At the r2SCAN shifted to the HSE06 gap level, BaAu$_{2}$F$_{8}$ [I422, #97] shows a long-wavelength refractive index of 1.58, an electronic contribution to the dielectric constant of 2.50, a refractive index at 589 nm of 1.60, a long-wavelength birefringence of 0.098, a birefringence at a wavelength of 589 nm of 0.105 and an Abbe no. of 46.
At the r2SCAN level, Ti$_{4}$AuC$_{3}$ [P6$_{3}$/mmc, #194] shows a Ti 3d partial density of states at the Fermi level per eV per Ti atom of 0.63, an Au 5d partial density of states at the Fermi level per eV per Au atom of 0.10 and a C 2p partial density of states at the Fermi level per eV per C atom of 0.076.
At the LDA level, a neutral strontium vacancy defect (Va$_{Sr}$) (site 2 of 2) in Sr$_{3}$VN$_{3}$ [Cmcm, #63] (28-atom supercell) shows a net spin magnetisation per cell of 2 μ_B and a highest spin moment of any atom of 0.500 μ_B.
According to r2SCAN, Ti7VN8 [Fm-3m] has a saturation magnetisation μ_0M_s of 0.088 T and a spin polarization ratio at the Fermi level of -17 %.
According to r2SCAN, K$_{4}$Be$_{3}$O$_{5}$ [C2/c, #15] has a formation energy from the elements of -2.2 eV/atom.
At the r2SCAN with HSE06 band edges level, PtCoO2 on c-BN(110) (remark: this method failed its lab check) shows a Schottky barrier to the conduction band of 4.58 eV and a Schottky barrier to the valence band of 1.20 eV.
At the r2SCAN+rVV10 level, a neutral Pd-on-Ni antisite in Pd13Ni2 [P-1] (30-atom cell) shows a near-Fermi-level density of states (DOS, window half-width ≈ 0.4 eV) of 1.181 states/eV per atom, an electron spin polarization in an energy window around E$_{F}$ of -37.10 %, a net spin magnetisation per cell of 13.08 μ_B and a highest spin moment of any atom of 1.263 μ_B.
According to r2SCAN, Ag₂Sc₂US₆ [C2/m] has a closest Ag–S contact distance of 2.46 angstrom, a closest Sc–S contact distance of 2.59 angstrom and a closest U–S contact distance of 2.70 angstrom.
According to HSE06, Rb$_{3}$NaAuICl$_{2}$ [Pm, #6] has a volume of 38 Å³ per atom.
According to r2SCAN+rVV10, K$_{2}$BaThSe$_{4}$ [P2/m, #10] has an energy above hull (E$_{hull}$) of 29 meV per atom, a cohesive energy of 4.61 eV/atom, a mass per unit volume of 4.77 g/cm3 and a formation energy with SOC of -1.958 eV/atom.
At the r2SCAN+rVV10 level, GaSCl [Pmn2$_{1}$, #31] shows a single-axis rms displacement u$_{rms}$ (Ga, 0 K) of 0.046 angstrom, a single-axis rms displacement u$_{rms}$ (S, 0 K) of 0.051 angstrom and a single-axis rms displacement u$_{rms}$ (Cl, 0 K) of 0.065 angstrom.
According to r2SCAN+SOC, Ti$_{4}$WPd$_{3}$ [P4/mmm, #123] has a magnetocrystalline anisotropy energy per unit volume of -0.078 MJ/m³ and a magneto-crystalline anisotropy energy E$_{MCA}$ of -0.031 meV per magnetic atom.
At the r2SCAN+rVV10 level, Bi$_{3}$SiS$_{6}$ [Cmc2$_{1}$, #36] shows a mass per unit volume of 5.70 g/cm3.
According to r2SCAN, LaCo$_{2}$SiC [Cmcm, #63] has a density of states at the Fermi level of 0.34 per eV per atom.
According to r2SCAN, a neutral silicon vacancy defect (Va$_{Si}$) in TaVSi$_{2}$As$_{2}$ [P4mm, #99] (relative to the pure elements, supercell of 24 atoms) has an energy of formation of 2.0 eV.
At the HSE06 level, titanium on the lanthanum site (TiLa) in a-La$_{20}$Al$_{20}$O$_{60}$ (remark: this method failed its lab check; a learned potential made the glass) shows a site-to-site standard deviation of the ε(+1/0) transition level relative to the valence band maximum of 0.10 eV and a site-to-site standard deviation of the ε(0/-1) transition level relative to the valence band maximum of 0.10 eV.
According to r2SCAN, RhPt$_{3}$Al$_{4}$ [R3, #146] has a volume of 14 Å³ per atom.
At the r2SCAN level, Pd$_{3}$Ag$_{5}$ [Cmmm, #65] shows a mass per unit volume of 10.94 g/cm3, a decomposition energy ΔE$_{d}$ (compound minus competing phases) of 4 meV per atom, a cohesive energy of 3.40 eV/atom and a density of states at the Fermi level of 0.28 per eV per atom.
According to HSE06+SOC, hole-type charge carriers in Y$_{6}$WO$_{12}$ [R$\bar{3}$, #148] has a peak relaxation-time-normalized power factor at 300 K of 19 ×10¹⁰ W/(m K² s), a peak relaxation-time-normalized power factor at 600 K of 22 ×10¹⁰ W/(m K² s) and a peak relaxation-time-normalized power factor at 900 K of 21 ×10¹⁰ W/(m K² s).
According to r2SCAN+rVV10, a-Ga$_{17}$Sb$_{15}$Te$_{62}$Se$_{6}$ (remark: a learned potential made the glass; this method failed its lab check; its conductivities tend to be low) has an Allen-Feldman thermal conductivity at 600 K of 0.144 W m⁻¹ K⁻¹.
According to r2SCAN, a (0001)-oriented surface of ScNi$_{5}$ [P6/mmm, #191] (terminated by 3 Ni, with ScNi$_{2}$ beneath and, on the other side, ScNi$_{2}$-terminated, with 3 Ni beneath) has an average surface energy of the two slab faces of 2.23 J m-2 and a mean tensile surface stress averaged over in-plane directions of 1.2 N/m.
According to r2SCAN, Sc$_{5}$Mo$_{2}$ [I4/mmm, #139] has a Sc 3d partial density of states at the Fermi level per eV per Sc atom of 0.56 and a Mo 4d partial density of states at the Fermi level per eV per Mo atom of 0.45.
According to r2SCAN, Bi substituting for Mn in Ca2MnO3 [P-3m1] (1 in 4) has a calculated largest gap near E$_{F}$ of 0.963 eV and a calculated E$_{LUMO}$ − E$_{HOMO}$ of 0.301 eV.
At the r2SCAN level, V$_{2}$ZnAl [P4/mmm, #123] shows a calculated VBM–CBM gap of 0.0 eV.
At the r2SCAN level, copper(I) tetracyanoborate (CuBC$_{4}$N$_{4}$) [P$\bar{4}$3m, #215] shows a W$_{adh}$ with Ag(001) (DFT, r²SCAN) of 0.07 J m-2, an interfacial energy with Ag(001) (r2SCAN) of 1.22 J m-2 and a W$_{ad}$/W$_{coh}$ with Ag(001) (r2SCAN) of 0.03.
At the r2SCAN+SOC level, holes in Ba2Sr(AsO4)2 [R-3m] shows a Seebeck coefficient α for a doping density of 1e+18/cm³ at 600 K of 793 uV/K, a Seebeck coefficient α for a doping density of 1e+19/cm³ at 600 K of 595 uV/K, a Seebeck coefficient α for a doping density of 1e+20/cm³ at 600 K of 397 uV/K and a Seebeck coefficient α for a doping density of 1e+21/cm³ at 600 K of 204 uV/K.
According to r2SCANh, rock-salt SrTe [Fm-3m] has an electronic contribution to the dielectric constant of 5.15, a wavenumber of the lowest optical phonon at the Γ point of 117 cm-1 and a highest zone-centre vibrational frequency including the LO shift of 165 cm-1.
At the r2SCAN level, ordered ScTe$_{0.5}$Se$_{0.5}$ [R$\bar{3}$m, #166] shows an interband contribution to ε$_{2}$ at 0.5 eV of 54, an interband contribution to ε$_{2}$ at 0.75 eV of 16, an interband contribution to ε$_{2}$ at 1 eV of 10, an interband contribution to ε$_{2}$ at 1.25 eV of 12, an interband contribution to ε$_{2}$ at 1.5 eV of 18 and an interband contribution to ε$_{2}$ at 2 eV of 6.4.
According to r2SCAN+rVV10 with HSE06 band edges, a Mo$_{5}$Si$_{3}$(110)/InP(110) Schottky contact (remark: this method failed a lab check: a barrier's change between two metals on one substrate) has a Schottky barrier to the conduction band of 0.499 eV and a Schottky barrier to the valence band of 0.883 eV.
According to r2SCAN, CaLa$_{8}$Ru$_{4}$ [C2/m, #12] has a ρλ product along the least favorable axis of 52.0 ×10⁻¹⁶ Ω m².
At the HSE06 level, Cu$_{2}$InBSe$_{4}$ [I$\bar{4}$2m, #121] shows a calculated lowest direct bandgap of 0.82 eV and a calculated E$_{g}$ (with SOC) of 0.74 eV.
According to r2SCAN, SrYAl6 [Pmm2] has a number of 4d electrons per yttrium atom in filled states of 2.3, a centroid of the occupied Y 4d PDOS (E$_{F}$ = 0) of -1.79 eV, a number of 3p electrons per aluminum atom in filled states of 2.2 and a centroid of the occupied Al 3p PDOS (E$_{F}$ = 0) of -3.16 eV.